First-principles data

With r2SCAN+U, we obtain for Ce2I3Cl2 (C2/m) an energy of formation of -2.06 eV per atom.